Calculated properties

Q: What does PBEsol+SOC give for GdCuGa3 (space group I4mm, no. 107)?
A: The total magnetic moment is 6.96 μB/formula unit.

Q: What does DFT-r2SCAN give for TaNb2V (space group P4/mmm)?
A: The total magnetic moment is 0.00 μB/formula unit.

Q: What does HSE06+D3 give for TmGaS3 (space group P21/m) (remark: 4f moments left out)?
A: The magnetic moment is 0.00 μB/formula unit.

Q: What does r²SCAN+U give for Zn3V2O8 (trizinc divanadate) (space group P2_1/c, no. 14)?
A: The total magnetic moment per formula unit is 0.00 μB.

Q: What does vdW-DF-cx give for W2Re2S3Te5 (space group P3m1)?
A: The net moment per formula unit is 0.26 μB.

Q: What does DFT-r2SCAN give for CsCuThTe3 (space group Cmcm, no. 63)?
A: The magnetic moment is 0.00 μB per formula unit.

Task: estimate the DFT-r2SCAN result for CaMnHf2Se6 (space group C2, no. 5).
Answer: net magnetic moment per formula unit 0.00 μB

Task: estimate the DFT-r2SCAN result for In2HfO5 (space group P2_1/c, no. 14).
Answer: magnetic moment 0.00 μB/formula unit

Q: What does DFT-r2SCAN give for C14 Laves phase NbFe2 (space group P6_3/mmc, no. 194)?
A: The magnetic moment is 4.44 μB/formula unit.

Q: What does DFT-HSE06 give for Hg2TeI2 (space group Cc, no. 9)?
A: The magnetic moment is 0.00 μB/formula unit.

Q: What does DFT (LDA) give for W7Co (space group Im-3m, no. 229) (remark: another spin order may be lower)?
A: The total spin moment is 1.09 μB per formula unit.

Task: estimate the r²SCAN+rVV10 result for FeSn16(BF4)7F28 (space group Cm, no. 8) (remark: the magnetic order is undecided).
Answer: total magnetic moment 5.00 μB per formula unit

Q: What does DFT (LDA) give for EuZnSiSe4 (space group Ama2, no. 40) (remark: another spin order may be lower)?
A: The net moment is 7.00 μB per formula unit.

Q: What does DFT-r2SCAN give for Li6Ge3IrO12 (space group P1)?
A: The net magnetic moment is 0.00 μB per formula unit.

Q: What does DFT-r2SCAN give for Ca2Co2O5 (space group P4/mmm, no. 123) (remark: not the ground state; doubtful)?
A: The total spin moment per formula unit is 5.61 μB.

Q: What does DFT (LDA) give for H2NiO2 (space group P3m1, no. 156) (remark: not the ground state)?
A: The net moment is 2.0 μB/formula unit.

Q: What does DFT-r2SCAN give for CaGe2As2 (space group P-1, no. 2)?
A: The magnetic moment is 0.00 μB per formula unit.

Task: estimate the DFT-r2SCAN result for MnPd2Te3 (space group C2/m, no. 12).
Answer: net moment 0.00 μB per formula unit

Q: What does MGGAC give for AgCoF4 (space group Cmmm, no. 65)?
A: The magnetic moment per formula unit is 0.00 μB.

Q: What does DFT-r2SCAN give for Sr3Nb2As4 (space group P2)?
A: The net moment per formula unit is 0.2 μB.

Q: What does r²SCAN+U give for CoFeV4O12 (space group P1, no. 1)?
A: The magnetic moment is 7.00 μB/formula unit.

Q: What does DFT-r2SCAN give for Hf4TiN5 (space group R-3m, no. 166)?
A: The magnetic moment is 0.00 μB per formula unit.

Task: estimate the r²SCAN+rVV10 result for BaBS3 (space group P1).
Answer: magnetic moment 0.00 μB/formula unit

Task: estimate the DFT-PBEsol result for V2HfMoS8 (space group Cmmm, no. 65) (remark: another spin order may be lower).
Answer: total magnetic moment per formula unit 1.15 μB

Q: What does r²SCANh give for Cu4Mg8Al3SiSe16 (space group Cmm2, no. 35)?
A: The magnetic moment per formula unit is 0.00 μB.

Task: estimate the DFT-r2SCAN result for RbNaCoMnSe3 (space group P2_12_12_1, no. 19).
Answer: net moment per formula unit 0.00 μB

Q: What does DFT-r2SCAN give for LiNbO3 (space group Pnma)?
A: The total spin moment per formula unit is 0.00 μB.

Task: estimate the DFT-r2SCAN result for SiC (space group Aem2).
Answer: net magnetic moment 0.00 μB/formula unit

Q: What does r²SCAN+rVV10 give for Cs2TeF6 (space group P6_3mc, no. 186)?
A: The total magnetic moment is 0.00 μB/formula unit.

Q: What does r²SCAN+D3(BJ) give for Ta2CrS6 (space group C2/m, no. 12)?
A: The net magnetic moment is 2.54 μB/formula unit.

Task: estimate the r²SCAN+rVV10 result for MnNiSe4 (space group C2/m, no. 12) (remark: another spin order may be lower).
Answer: magnetic moment 2.76 μB per formula unit

Task: estimate the DFT-r2SCAN result for EuMg6In2 (space group P4/mmm) (remark: another spin order may be lower).
Answer: net moment 6.88 μB per formula unit